Computed values

V2MnCdO7 in No. 5
functional: r2SCAN+U
formation energy: -2.20 eV/atom

Pt2MnSe6 in No. 12, two-dimensional (2D) nanosheet, 1-layer
functional: r2SCAN+rVV10
formation energy: -0.43 eV/atom

LaO2 in No. 225
functional: MACE-MPA-0 (machine-learned potential)
formation energy: -2.86 eV/atom

Na2Tl3Cd2Te5 in C2/m
functional: r2SCAN+rVV10
formation energy: -0.54 eV/atom

RhZr3Sc3Te2 in No. 189
functional: r²SCAN
formation energy: -0.80 eV/atom

Ta5Mo3 in P4/mmm
functional: BEEF-vdW
remark: doubtful: it includes the strain energy of another functional's geometry
formation energy: -0.16 eV/atom

MoZrN2 in No. 149
functional: r²SCAN
formation energy: -1.02 eV/atom

Ir3MnLa2Ge4 in No. 115
functional: r²SCAN
formation energy: -0.79 eV/atom

Zn4CdMg3Si6As12S2 in No. 1
functional: r2SCANh
formation energy: -0.47 eV/atom

TiPbI6 in No. 163
functional: r2SCAN+rVV10
formation energy: -0.78 eV/atom

Hf2NiS4 in No. 227
functional: r²SCAN
formation energy: -1.47 eV/atom

KCuZrTe3 in P21/m
functional: r2SCAN+rVV10
formation energy: -0.94 eV/atom

Bi2La2O4SeS in No. 6
functional: r²SCAN
formation energy: -2.21 eV/atom

Sc10Ge6N in No. 162
functional: r²SCAN
formation energy: -1.09 eV/atom

Ni2K3O4 in No. 63
functional: r2SCAN+U
formation energy: -1.33 eV/atom

BaGeS2O8 in No. 166
functional: WC
remark: doubtful: it includes the strain energy of another functional's geometry
formation energy: -1.77 eV/atom

Cd3HgSeTe3 in Cm
functional: r2SCAN+rVV10
formation energy: -0.45 eV/atom

CaFeSi2O6 in C2/c
functional: optB88-vdW
formation energy: -2.73 eV/atom
experimental value: formation enthalpy = -678.9 kcal/mol (hedenbergite)

Pt3Co2Fe2 in No. 65
functional: r²SCAN
formation energy: -0.22 eV/atom

Zn4TeS3 in No. 6
functional: OFR2
remark: doubtful: it includes the strain energy of another functional's geometry
formation energy: -0.70 eV/atom

BiTiHf2 in No. 63
functional: PET-MAD-S 1.6 (machine-learned potential)
formation energy: -0.11 eV/atom

TaUCe2N4 in No. 10
functional: r²SCAN
formation energy: -1.57 eV/atom

Ag3CuLa2 in No. 69
functional: r²SCAN
formation energy: -0.25 eV/atom

Al4In2P3As3 in No. 156
functional: MACE-MPA-0 (machine-learned potential)
formation energy: -0.42 eV/atom